{"compound": "K2ThP2", "space_group": "P-3m1", "method": "r2SCAN+rVV10", "ΔH_f [eV per atom]": -0.90}
{"compound": "Rb₂I₆BrCl", "space_group": "P1", "method": "r2SCAN, of the electrons alone, at long wavelengths", "birefringence δ": 0.688, "RI": 2.038}
{"compound": "CdBiTlTe₃", "space_group": "P-3m1", "method": "r2SCAN+rVV10", "theoretical density [g/cm3]": 7.18, "E_coh [eV per atom]": 2.66}
{"compound": "In₃AsTe₂Br₂", "space_group": "P3m1", "method": "hybrid DFT (HSE06)", "computed smallest direct gap [eV]": 1.28}
{"compound": "Zn₃CdMg₂O₆", "space_group": "Pmmm", "system": "under biaxial strain of -0.8% in the (001) plane", "method": "PET-OMat-S (machine-learned potential)", "volume per atom [Å³ per atom]": 10.6}
{"compound": "In₃N₂As", "space_group": "P3m1", "method": "DFT (PBEsol)", "volume per atom [Å³ per atom]": 19.1}
{"compound": "Al2AsSb", "space_group": "P-4m2", "system": "+2% biaxial strain in the (001) plane, other dimensions held", "method": "PET-OMat-S (machine-learned potential)", "strain-induced change in total energy [meV per atom]": 8.264, "mean biaxial stress (tension positive) [GPa]": 2.361}
{"compound": "AuIn2", "space_group": "Fm-3m", "system": "-1% biaxial strain in the (001) plane", "method": "PW91", "density of electronic states g(E) within roughly 0.2 eV on either side of the Fermi level [states/eV per atom]": 0.339, "avg. Fermi velocity v_F [10⁵ m/s]": 11.72}
{"compound": "SrTc2As2", "space_group": "I4/mmm", "method": "DFT (r2SCAN)", "volume per atom [Å³ per atom]": 20.6}
{"compound": "VHfCSi", "space_group": "P4/mmm", "system": "at the lattice parameters of HfZrCSi", "method": "DFT (PBE)", "magnetic moment per atom [μB/atom]": 0.22}
{"compound": "CsAsF₄", "space_group": "P2₁", "method": "DFT (r2SCAN)", "high-frequency dielectric constant ε_∞": 2.16, "lowest optical phonon frequency ω_opt(Γ) [1/cm]": 24, "top of the phonon spectrum at Γ with the LO–TO correction applied [1/cm]": 652, "mean polar phonon frequency [1/cm]": 77}
{"compound": "AlK₃S₃", "space_group": "C2/m", "method": "DFT (r2SCAN)", "ΔH_f [eV per atom]": -1.50}
{"compound": "MoBaS₃", "space_group": "P6₃/mmc", "method": "DFT (PBEsol)", "magnetic moment per atom [μB/atom]": 0.25}
{"compound": "anatase (TiO₂)", "method": "r2SCAN+rVV10", "theoretical density [g/cm3]": 3.91, "energy above the lowest-energy combination of other phases [meV per atom]": 7, "E_coh [eV per atom]": 6.91, "lab value": "density = 3.84 g/cm³ (anatase, specific gravity), cohesive energy = 6.5625 eV per atom (anatase, 0 K)"}
{"compound": "AlInO₃", "space_group": "R3m", "method": "DFT (r2SCAN)", "electron band mass [m0]": 0.29}
{"compound": "SnKCl₃", "space_group": "R3c", "method": "r2SCAN+rVV10", "ΔH_f [eV per atom]": -1.64}